Simulation summary

Within DFT (r2SCAN), YCoNiB2 (space group I-4m2) is found to have a computed band gap of 0.00 eV. Ba2CdBi (space group Fm-3m) was studied in PBEsol with the coupling to phonons, where its Sommerfeld coefficient γ equals 19.77 mJ/(mol K²). Y3Co4B4N3 (space group I4/mmm) was studied in DFT (PBE), where its magnetic moment equals 0.00 μB/atom. Within r2SCAN+rVV10, In3Te4 (space group R-3m) is found to have a magnetic moment of 0.00 μB/atom. beta-magnesium silicide (-1.2% uniaxial strain along [111]) was studied in DFT (PBEsol), where its lowest optical phonon at the zone centre (negative if imaginary) equals 260.0 cm⁻¹. Within PBE+U, ferric titanate (space group C2/c) is found to have a largest atomic moment of 3.74 μB, a magnetisation of 0.00 T and a lead of parallel spins over the best other order of -188 meV per magnetic atom. hexagonal lithium phosphide(10-10) (10.9 Å film) was studied in hybrid DFT (HSE06), where its computed smallest direct gap equals 0.873 eV. Within WC, LuPd2Sn (space group Fm-3m) is found to have a density of states within about 0.2 eV of the Fermi level of 0.439 states/eV per atom and a mean Fermi velocity of 5.724 10⁵ m/s.